First-principles data

Compound, Symmetry, Functional, Remark, Result
FeCuTlBr₅, "C2/c, no. 15", r2SCAN+U+rVV10, -, nearest neighbours (Cu–Br) 2.41 Å; nearest neighbours (Fe–Br) 2.42 Å; nearest neighbours (Tl–Br) 3.33 Å
AmBa₆O₈, "Fm3̄m, no. 225", r2SCAN shifted to the HSE06 gap, -, direct absorption at 589 nm 0.00 per μm; efficiency of an ideal solar cell 0.5 μm thick by direct absorption 7.2 %
Pt3Ca on amorphous SiO2, -, r2SCAN with HSE06 band edges, a learned potential made the glass; doubtful, hole barrier 5.766 eV
Fr₂SbH, "Pnma, no. 62", r2SCAN+rVV10, -, formation energy -0.42 eV/atom